Crystal  Space group  Theory  HSE06 spin-splitting energy ΔE at the CBM [meV]  HSE06 k-linear spin-splitting coefficient at the CBM [eV Å]  Rashba character of the spin texture around the conduction band minimum in HSE06 [%]  Uniaxial spin fraction at the CB edge (HSE06) [%]  HSE06 overall share of conduction-band-edge spins along a single axis [%]  Valley splitting at the valence band maximum (HSE06) [meV]
Sr$_5$BiS$_2$F$_9$  P4mm, No. 99  HSE06 with spin-orbit coupling  109  2.04  23  92  50  0.000